BaSr2As2 (barium strontium arsenide) (P-3m1, No. 164) | r2SCAN + SOC | ratio of electrical conductivity to relaxation time at 900 K without doping: 0.00052 ×10¹⁸ per Ω m s
K2Ag4S3 (potassium silver sulfide) (C2/m, No. 12) | HSE06 + SOC | ratio of electrical conductivity to relaxation time at 600 K without doping: 0.00080 ×10¹⁸ per Ω m s | ratio of electrical conductivity to relaxation time at 900 K without doping: 0.023 ×10¹⁸ per Ω m s
CaMgSn (Pnma) | r2SCAN + SOC (remark: The undoped crystal's own electrons and holes change the coefficient by 10 μV/K or more up to 10²⁰ per cm³ at 300 K, up to 10²⁰ at 600 K and up to 10²⁰ at 900 K, and the second set's often at heavier doping and lower temperature too. Those values, of which some even have their sign reversed, hang on the overlap, and on giving electrons and holes the same relaxation time. r2SCAN can close a real gap. HSE06 gives these bands no gap) | ratio of electrical conductivity to relaxation time at 300 K without doping: 6.6 ×10¹⁸ per Ω m s | ratio of electrical conductivity to relaxation time at 600 K without doping: 9.7 ×10¹⁸ per Ω m s | ratio of electrical conductivity to relaxation time at 900 K without doping: 14 ×10¹⁸ per Ω m s
HgZnTe2 (Pmn21) | HSE06 + SOC | intrinsic σ/τ along the a axis at 600 K: 0.0024 ×10¹⁸ per Ω m s | intrinsic σ/τ along the a axis at 900 K: 0.045 ×10¹⁸ per Ω m s | σbb/τ at zero doping and T = 600 K: 0.0018 ×10¹⁸ per Ω m s | σbb/τ at zero doping and T = 900 K: 0.035 ×10¹⁸ per Ω m s | intrinsic electrical conductivity in the c direction divided by the relaxation time at 600 K: 0.0018 ×10¹⁸ per Ω m s | intrinsic electrical conductivity in the c direction divided by the relaxation time at 900 K: 0.037 ×10¹⁸ per Ω m s
Ag3P11 (silver phosphide) (Cm, No. 8) | r2SCAN + SOC (remark: The undoped crystal's own electrons and holes change the coefficient by 10 μV/K or more up to 10¹⁸ per cm³ at 900 K, and the second set's often at heavier doping and lower temperature too. Those values hang on the gap, and on giving electrons and holes the same relaxation time. r2SCAN usually makes a gap too narrow. HSE06 gives these bands a gap of 1.44 eV) | intrinsic electrical conductivity in the most conductive direction divided by the relaxation time at 600 K: 0.00081 ×10¹⁸ per Ω m s | intrinsic electrical conductivity in the most conductive direction divided by the relaxation time at 900 K: 0.031 ×10¹⁸ per Ω m s | σ2/τ (undoped, 600 K): 0.00051 ×10¹⁸ per Ω m s | σ2/τ (undoped, 900 K): 0.019 ×10¹⁸ per Ω m s | electrical conductivity divided by relaxation time (undoped, third-best conducting axis, 600 K): 0.00035 ×10¹⁸ per Ω m s | electrical conductivity divided by relaxation time (undoped, third-best conducting axis, 900 K): 0.014 ×10¹⁸ per Ω m s
CuScTiS4 (copper scandium titanium sulfide) (Imma, No. 74) | r2SCAN + SOC (remark: The undoped crystal's own electrons and holes change the coefficient by 10 μV/K or more up to 10²⁰ per cm³ at 300 K, up to 10²⁰ at 600 K and up to 10²⁰ at 900 K, and the second set's often at heavier doping and lower temperature too. Those values hang on the overlap, and on giving electrons and holes the same relaxation time. r2SCAN can close a real gap. HSE06 gives these bands a gap of 0.34 eV) | intrinsic electrical conductivity in the c direction divided by the relaxation time at 300 K: 2.6 ×10¹⁸ per Ω m s | intrinsic electrical conductivity in the c direction divided by the relaxation time at 600 K: 4.7 ×10¹⁸ per Ω m s | intrinsic electrical conductivity in the c direction divided by the relaxation time at 900 K: 7.9 ×10¹⁸ per Ω m s
Bi3InS6 (bismuth indium sulfide) (R3m, No. 160) | HSE06 + SOC | intrinsic σ/τ along the a axis at 600 K: 0.0020 ×10¹⁸ per Ω m s | intrinsic σ/τ along the a axis at 900 K: 0.050 ×10¹⁸ per Ω m s
NdSeF (P4/nmm) | r2SCAN + SOC | ratio of electrical conductivity to relaxation time at 600 K without doping: 4.2e-05 ×10¹⁸ per Ω m s | ratio of electrical conductivity to relaxation time at 900 K without doping: 0.0036 ×10¹⁸ per Ω m s
ZnSnSbP (Cc, No. 9) | r2SCAN + SOC (remark: The undoped crystal's own electrons and holes change the coefficient by 10 μV/K or more up to 10¹⁸ per cm³ at 600 K and up to 10¹⁹ at 900 K, and the second set's often at heavier doping and lower temperature too. Those values hang on the gap, and on giving electrons and holes the same relaxation time. r2SCAN usually makes a gap too narrow. HSE06 gives these bands a gap of 0.91 eV) | electrical conductivity divided by relaxation time (undoped, third-best conducting axis, 300 K): 1.4e-05 ×10¹⁸ per Ω m s | electrical conductivity divided by relaxation time (undoped, third-best conducting axis, 600 K): 0.0084 ×10¹⁸ per Ω m s | electrical conductivity divided by relaxation time (undoped, third-best conducting axis, 900 K): 0.12 ×10¹⁸ per Ω m s
DySb (dysprosium antimonide) (Fm-3m, No. 225) | hybrid DFT (HSE06) | ratio of electrical conductivity to relaxation time at 300 K without doping: 120 ×10¹⁸ per Ω m s | ratio of electrical conductivity to relaxation time at 600 K without doping: 120 ×10¹⁸ per Ω m s | ratio of electrical conductivity to relaxation time at 900 K without doping: 120 ×10¹⁸ per Ω m s
perovskite LiNiH3 | r2SCAN + SOC (remark: The undoped crystal's own electrons and holes change the coefficient by 10 μV/K or more up to 10²¹ per cm³ at 300 K, up to 10²¹ at 600 K and up to 10²¹ at 900 K, and the second set's often at heavier doping and lower temperature too. Those values, of which some even have their sign reversed, hang on the overlap, and on giving electrons and holes the same relaxation time. r2SCAN can close a real gap. HSE06 gives these bands no gap) | ratio of electrical conductivity to relaxation time at 300 K without doping: 800 ×10¹⁸ per Ω m s | ratio of electrical conductivity to relaxation time at 600 K without doping: 800 ×10¹⁸ per Ω m s | ratio of electrical conductivity to relaxation time at 900 K without doping: 800 ×10¹⁸ per Ω m s
Cu4SiP8 (I41/a, No. 88) | HSE06 + SOC | ratio of electrical conductivity to relaxation time at 900 K without doping: 0.00011 ×10¹⁸ per Ω m s
PbCdO3 (Pnma) | r2SCAN + SOC (remark: The undoped crystal's own electrons and holes change the coefficient by 10 μV/K or more up to 10¹⁹ per cm³ at 300 K, up to 10²⁰ at 600 K and up to 10²¹ at 900 K, and the second set's often at heavier doping and lower temperature too. Those values, of which some even have their sign reversed, hang on the gap, and on giving electrons and holes the same relaxation time. r2SCAN usually makes a gap too narrow) | intrinsic electrical conductivity in the c direction divided by the relaxation time at 300 K: 0.14 ×10¹⁸ per Ω m s | intrinsic electrical conductivity in the c direction divided by the relaxation time at 600 K: 1.8 ×10¹⁸ per Ω m s | intrinsic electrical conductivity in the c direction divided by the relaxation time at 900 K: 4.6 ×10¹⁸ per Ω m s
AgScP2Se6 (P-31c) | r2SCAN + SOC | intrinsic σ/τ along the a axis at 900 K: 0.00042 ×10¹⁸ per Ω m s | intrinsic electrical conductivity in the c direction divided by the relaxation time at 900 K: 0.00021 ×10¹⁸ per Ω m s
Ba4Hf3S10 (barium hafnium sulfide) (I4/mmm, No. 139) | HSE06 + SOC | ratio of electrical conductivity to relaxation time at 900 K without doping: 0.0021 ×10¹⁸ per Ω m s
Ca2MgSbN (P4/mmm, No. 123) | r2SCAN + SOC (remark: The undoped crystal's own electrons and holes change the coefficient by 10 μV/K or more up to 10¹⁹ per cm³ at 300 K, up to 10¹⁹ at 600 K and up to 10²⁰ at 900 K, and the second set's often at heavier doping and lower temperature too. Those values hang on the gap, and on giving electrons and holes the same relaxation time. r2SCAN usually makes a gap too narrow. HSE06 gives these bands a gap of 0.05 eV) | intrinsic σ/τ along the a axis at 300 K: 0.63 ×10¹⁸ per Ω m s | intrinsic σ/τ along the a axis at 600 K: 1.9 ×10¹⁸ per Ω m s | intrinsic σ/τ along the a axis at 900 K: 3.3 ×10¹⁸ per Ω m s | intrinsic electrical conductivity in the c direction divided by the relaxation time at 300 K: 1.1 ×10¹⁸ per Ω m s | intrinsic electrical conductivity in the c direction divided by the relaxation time at 600 K: 3.9 ×10¹⁸ per Ω m s | intrinsic electrical conductivity in the c direction divided by the relaxation time at 900 K: 7.2 ×10¹⁸ per Ω m s
CuAlTe2 (I-42d) | r2SCAN + SOC | intrinsic σ/τ along the a axis at 900 K: 0.00063 ×10¹⁸ per Ω m s | intrinsic electrical conductivity in the c direction divided by the relaxation time at 900 K: 0.00063 ×10¹⁸ per Ω m s
chalcopyrite ZnSiSb2 | r2SCAN + SOC (remark: The undoped crystal's own electrons and holes change the coefficient by 10 μV/K or more up to 10¹⁹ per cm³ at 900 K, and the second set's often at heavier doping and lower temperature too. Those values hang on the gap, and on giving electrons and holes the same relaxation time. r2SCAN usually makes a gap too narrow. HSE06 gives these bands a gap of 1.02 eV) | ratio of electrical conductivity to relaxation time at 600 K without doping: 0.0091 ×10¹⁸ per Ω m s | ratio of electrical conductivity to relaxation time at 900 K without doping: 0.17 ×10¹⁸ per Ω m s
gamma-GaSe | HSE06 + SOC | ratio of electrical conductivity to relaxation time at 900 K without doping: 0.00010 ×10¹⁸ per Ω m s
Bi3O3S (R-3, No. 148) | r2SCAN + SOC (remark: The undoped crystal's own electrons and holes change the coefficient by 10 μV/K or more up to 10²¹ per cm³ at 300 K, up to 10²¹ at 600 K and up to 10²¹ at 900 K, and the second set's often at heavier doping and lower temperature too. Those values hang on the overlap, and on giving electrons and holes the same relaxation time. r2SCAN can close a real gap. HSE06 gives these bands no gap) | intrinsic σ/τ along the a axis at 300 K: 55 ×10¹⁸ per Ω m s | intrinsic σ/τ along the a axis at 600 K: 59 ×10¹⁸ per Ω m s | intrinsic σ/τ along the a axis at 900 K: 60 ×10¹⁸ per Ω m s | intrinsic electrical conductivity in the c direction divided by the relaxation time at 300 K: 35 ×10¹⁸ per Ω m s | intrinsic electrical conductivity in the c direction divided by the relaxation time at 600 K: 40 ×10¹⁸ per Ω m s | intrinsic electrical conductivity in the c direction divided by the relaxation time at 900 K: 43 ×10¹⁸ per Ω m s
SrZnSi (strontium zinc silicide) (P63/mmc, No. 194) | HSE06 + SOC | ratio of electrical conductivity to relaxation time at 300 K without doping: 31 ×10¹⁸ per Ω m s | ratio of electrical conductivity to relaxation time at 600 K without doping: 35 ×10¹⁸ per Ω m s | ratio of electrical conductivity to relaxation time at 900 K without doping: 41 ×10¹⁸ per Ω m s
Al2GeTe4 (I-4) | HSE06 + SOC | intrinsic σ/τ along the a axis at 600 K: 0.0030 ×10¹⁸ per Ω m s | intrinsic σ/τ along the a axis at 900 K: 0.089 ×10¹⁸ per Ω m s | intrinsic electrical conductivity in the c direction divided by the relaxation time at 600 K: 0.00037 ×10¹⁸ per Ω m s | intrinsic electrical conductivity in the c direction divided by the relaxation time at 900 K: 0.010 ×10¹⁸ per Ω m s
Ag2SiTe2Se (Cmc21, No. 36) | HSE06 + SOC | intrinsic σ/τ along the a axis at 600 K: 0.00015 ×10¹⁸ per Ω m s | intrinsic σ/τ along the a axis at 900 K: 0.0071 ×10¹⁸ per Ω m s | σbb/τ at zero doping and T = 600 K: 0.00010 ×10¹⁸ per Ω m s | σbb/τ at zero doping and T = 900 K: 0.0049 ×10¹⁸ per Ω m s | intrinsic electrical conductivity in the c direction divided by the relaxation time at 600 K: 0.00025 ×10¹⁸ per Ω m s | intrinsic electrical conductivity in the c direction divided by the relaxation time at 900 K: 0.011 ×10¹⁸ per Ω m s
Ca3Mg2Cu2As4 (calcium magnesium copper arsenide) (P-3m1, No. 164) | r2SCAN + SOC (remark: The undoped crystal's own electrons and holes change the coefficient by 10 μV/K or more up to 10¹⁸ per cm³ at 600 K and up to 10¹⁹ at 900 K, and the second set's often at heavier doping and lower temperature too. Those values hang on the gap, and on giving electrons and holes the same relaxation time. r2SCAN usually makes a gap too narrow. HSE06 gives these bands a gap of 0.87 eV) | intrinsic σ/τ along the a axis at 300 K: 0.00016 ×10¹⁸ per Ω m s | intrinsic σ/τ along the a axis at 600 K: 0.074 ×10¹⁸ per Ω m s | intrinsic σ/τ along the a axis at 900 K: 0.73 ×10¹⁸ per Ω m s | intrinsic electrical conductivity in the c direction divided by the relaxation time at 300 K: 9.2e-06 ×10¹⁸ per Ω m s | intrinsic electrical conductivity in the c direction divided by the relaxation time at 600 K: 0.0038 ×10¹⁸ per Ω m s | intrinsic electrical conductivity in the c direction divided by the relaxation time at 900 K: 0.036 ×10¹⁸ per Ω m s